At the r2SCAN level, scandium copper nitride (Sc3CuN) [Pm-3m] shows a magnetisation of 0.17 T and a spin polarisation at Fermi level of -59 %.
At the r2SCAN level, Ti2Co2RhIrAl2 [P-4m2] shows a magnetisation of 0.007 T and a spin polarisation at Fermi level of 2 %.